Calculated properties

crystal	space group	system	functional	remark	result
ordered AlAs₀.₅Sb₀.₅	#115	-	MS2	-	directionally averaged hole effective mass (harmonic mean) 0.248 mₑ
BaHfAs₂O₈	#12	-	DFT (PBEsol)	doubtful	directionally averaged hole effective mass (harmonic mean) 3.588 mₑ
LuInAl2O6	P-3m1	-	mBEEF	-	directionally averaged hole effective mass (harmonic mean) 1.731 mₑ
BaSr₃Sb₂O	#107	-	DFT (PBEsol)	-	directionally averaged hole effective mass (harmonic mean) 0.219 mₑ; Hill shear modulus 25.91 GPa; VRH Young's modulus 64.06 GPa; single-crystal elastic constant C11 84.61 GPa; single-crystal elastic constant C12 24.80 GPa; single-crystal elastic constant C13 22.56 GPa
silica	#9	+3% shear strain between [010] and [001]	DFT (r2SCAN)	doubtful	directionally averaged hole effective mass (harmonic mean) 2.476 mₑ
ordered Mg₀.₂₅Cd₀.₅Zn₀.₂₅Se	#160	-	r2SCAN+D4	-	directionally averaged hole effective mass (harmonic mean) 0.358 mₑ
Zn3CdSTe3	Cm	-	PBEsol+D3	-	directionally averaged hole effective mass (harmonic mean) 0.239 mₑ; ΔE_mix vs. I4̄2m Zn₄STe₃ and I4̄2m Cd₄STe₃ 2.384 meV per atom
Sr₃VPO₈	#160	-	DFT (PBEsol)	-	directionally averaged hole effective mass (harmonic mean) 2.356 mₑ; Hill shear modulus 38.47 GPa; VRH Young's modulus 101.3 GPa; single-crystal elastic constant C11 130.3 GPa; single-crystal elastic constant C12 62.71 GPa
AgLiIn₂Se₄	#82	-	DFT (LDA)	-	directionally averaged hole effective mass (harmonic mean) 0.321 mₑ
ordered Zn₀.₆Mg₀.₄S₀.₂Te₀.₈	#160	-	DFT (PBEsol)	-	directionally averaged hole effective mass (harmonic mean) 0.268 mₑ
K₃Cl₂Br	#164	-	PBEsol+D3	doubtful	directionally averaged hole effective mass (harmonic mean) 1.941 mₑ
ordered RbLi₂P₀.₅Sb₀.₅	#25	-	PBEsol+D4	doubtful	directionally averaged hole effective mass (harmonic mean) 0.367 mₑ
Na₂TlInCl₄	#74	-	DFT (r2SCAN)	doubtful	directionally averaged hole effective mass (harmonic mean) 1.774 mₑ
YBiIn₂O₆	#187	2 + 2 superlattice	DFT (r2SCAN)	-	directionally averaged hole effective mass (harmonic mean) 1.795 mₑ
Y₄InAl₂N₇	#160	-	DFT (PBEsol)	-	directionally averaged hole effective mass (harmonic mean) 0.642 mₑ; Hill shear modulus 88.77 GPa; VRH Young's modulus 229.7 GPa; single-crystal elastic constant C11 320.4 GPa; single-crystal elastic constant C12 139.1 GPa
Ba2SnO4	Pbam	-	r2SCAN-L	-	directionally averaged hole effective mass (harmonic mean) 1.860 mₑ
CaZrIrAl	#216	-	DFT (PBEsol)	-	directionally averaged hole effective mass (harmonic mean) 0.550 mₑ; Hill shear modulus 52.24 GPa; VRH Young's modulus 137.9 GPa; single-crystal elastic constant C11 190.2 GPa; single-crystal elastic constant C12 96.96 GPa
AgHg₂AlSe₂S₂	#1	-	DFT (r2SCAN)	doubtful	directionally averaged hole effective mass (harmonic mean) 1.169 mₑ
C₁₄H₁₂O₈S₄	#2	at 1.5 GPa	r2SCAN+D3(BJ)	-	directionally averaged hole effective mass (harmonic mean) 1.791 mₑ
InB₃N₄	#8	-	DFT (r2SCAN)	doubtful	directionally averaged hole effective mass (harmonic mean) 0.698 mₑ
Sc₄YAlN₆	#38	-	TM	doubtful: the gap is so narrow that the bands may be inverted	directionally averaged hole effective mass (harmonic mean) 0.448 mₑ
K₃Na₂AuO₂Te	#115	-2% biaxial strain in the (001) plane	r2SCAN+D4	-	directionally averaged hole effective mass (harmonic mean) 1.429 mₑ; strain energy 4.043 meV per atom; half-trace of the in-plane stress tensor (compression negative) -1.270 GPa
PbHgSeTe	#156	-	hybrid DFT (HSE06)	doubtful: the gap is so narrow that the bands may be inverted	directionally averaged hole effective mass (harmonic mean) 0.235 mₑ
Bi3SbS4Br4	P1	-	r2SCAN+D3(BJ)	-	directionally averaged hole effective mass (harmonic mean) 1.082 mₑ; highest phonon frequency at q = 0 for the cell used in the calculation 321.6 cm^-1; ΔE_mix vs. C2/m SbSBr and C2/m BiSBr -4.436 meV per atom